Co4ZrCaP4 [P4/mmm] / DFT (r2SCAN) / energy above hull 26 meV/atom / cohesive energy 4.91 eV/atom / states at Fermi level 0.31 per eV per atom / unenhanced Sommerfeld coefficient 7.2 mJ/(mol K²) / density 6.14 g/cm³
a-Fe46Co38B16 / DFT (r2SCAN) (remark: a learned potential made the glass) / vibrational entropy at 300 K 3.09 k_B per atom / zero-point energy 47.1 meV/atom
PtV7 [Im-3m] / PBEsol+DMFT / electronic heat capacity coefficient γ 18.328 mJ/(mol K²)
Sc2TiVO6 [R3] / r2SCAN+U / isochoric heat capacity (50 K) 13 J/(mol K) / isochoric heat capacity (100 K) 58 J/(mol K) / isochoric heat capacity (200 K) 144 J/(mol K) / isochoric heat capacity (298 K) 189 J/(mol K) / isochoric heat capacity (600 K) 232 J/(mol K) / isochoric heat capacity (1000 K) 243 J/(mol K)
Cs2Co3S4 [Ibam] / DFT (r2SCAN) / isochoric heat capacity (50 K) 77.4 J/(mol K) / isochoric heat capacity (100 K) 138.6 J/(mol K) / isochoric heat capacity (200 K) 192.6 J/(mol K) / isochoric heat capacity (298 K) 208.8 J/(mol K) / isochoric heat capacity (600 K) 220.5 J/(mol K) / isochoric heat capacity (1000 K) 223.2 J/(mol K)
AlV5Ti2 [P4/mmm] / PBEsol+DMFT at 600 K with a fixed double counting / magnetic ions' share of the states at the poorer edge of the gap by DMFT, taken as 0 if there is no gap or a wide band sets it 0.00 % / electronic heat capacity coefficient by DMFT 54.4 mJ/(mol K²)
TaVMn [Imma] / DFT (r2SCAN) / energy above hull 5 meV/atom / cohesive energy 5.46 eV/atom / states at Fermi level 0.51 per eV per atom / unenhanced Sommerfeld coefficient 3.63 mJ/(mol K²) / density 11.16 g/cm³ / formation energy with spin-orbit coupling -0.175 eV/atom
InNi2Ca2 [Immm] / DFT (r2SCAN) / energy above hull 51 meV/atom / cohesive energy 3.43 eV/atom / states at Fermi level 0.70 per eV per atom / unenhanced Sommerfeld coefficient 8.30 mJ/(mol K²) / density 4.99 g/cm³